| Crystal | Symmetry | Method | Result |
|---|---|---|---|
| Li4FeZrO6 | C2, no. 5 | r2SCAN+U | distance to the convex hull 39 meV per atom; mass per unit volume 3.98 g/cm³ |
| CaAu2F8 | I422, no. 97 | DFT (r2SCAN) | distance to the convex hull 15 meV per atom; E_coh 3.51 eV/atom; mass per unit volume 5.87 g/cm³; DFT+SOC formation energy -2.080 eV/atom |
| Li2CrPoO6 | R3 | DFT (r2SCAN) | distance to the convex hull 177 meV per atom; E_coh 4.24 eV/atom; mass per unit volume 5.52 g/cm³; DFT+SOC formation energy -1.592 eV/atom |
| NaTlNpTe3 | P21/m, no. 11 | r2SCAN+rVV10 | distance to the convex hull 59 meV per atom; E_coh 3.58 eV/atom; mass per unit volume 6.97 g/cm³ |